Mo2C [Pnnm] was studied in r²SCAN, where its superconducting pairing gap equals 1.2 meV, its relative spread of SC gap values equals 36 %, its λ_L equals 43 nm, its SC coherence length (ξ) equals 53 nm, its γ (with electron-phonon mass enhancement) equals 7.1 mJ/(K² mol of formula units) and its total density of states at E_F (spin up + spin down) equals 0.57 per eV per atom. Experiment gives MoC0.5 (α-Mo2C, orthorhombic, Pbcn) a Sommerfeld coefficient of 3.41 mJ/(mol K²) (carbon ordered, low-temperature heat capacity).